First-principles data

According to HSE06 + spin-orbit coupling, Al0.6875Ga0.3125N/Al0.125Ga0.875N on AlN(0001) has a band offset CBM(Al0.125Ga0.875N) − CBM(Al0.6875Ga0.3125N) of -0.719 eV, a calculated band gap Eg of Al0.6875Ga0.3125N of 4.797 eV and a calculated band gap Eg of Al0.125Ga0.875N of 3.584 eV.
According to r2SCAN+U, SrLaTi2O6 (space group I-42m) has a plasma frequency ωp of 2.67 eV, an rms band velocity at the Fermi level of 4.17 ×10⁵ m/s, a bulk resistivity × electron mean free path of 28.7 ×10⁻¹⁶ Ω m², a lowest plasma frequency ωp of 2.59 eV, a largest principal plasma frequency of 2.83 eV and a ρλ product along the best axis of 26.2 ×10⁻¹⁶ Ω m².
According to MACE-MPA-0 (machine-learned potential), Co7AgNi2 (space group P3m1) has a Hill shear modulus of 75.74 GPa, a modulus of elasticity (Hill average) of 198.3 GPa, an elastic constant C11 of 298.5 GPa, an elastic constant C12 of 138.9 GPa, an elastic constant C13 of 88.76 GPa and an elastic constant C33 of 330.9 GPa.
According to r2SCAN + spin-orbit coupling, C8H12O4 (space group P-1) has a r²SCAN bandgap including SOC of 3.66 eV.
According to r2SCAN with hybrid band edges, amorphous Zr0.9Er0.1O1.95 on 4H-SiC (remark: a learned potential made the glass; 4f levels left out) has a valence band offset (VBO, hole barrier) of 2.137 eV.
At the r2SCAN+rVV10 with HSE06 band edges level, the rhombohedral BiFeO3(11-20)/orthorhombic Sb2S3(100) heterojunction shows a band offset VBM(BiFeO3) − VBM(Sb2S3) of -1.20 eV and a band offset CBM(BiFeO3) − CBM(Sb2S3) of 0.390 eV.
At the r²SCAN level, Mg2InTaO6 (space group R3) (temperature: 600 K) shows an a-axis phonon thermal conductivity κph of 4.0 W/m-K, a κph ∥ b of 4.0 W/m-K and a κph ∥ c of 4.2 W/m-K.
According to r2SCAN+rVV10, Rb4Ce3CrS8 (space group R-3m) has a cell volume per atom of 27.6 Å³/atom.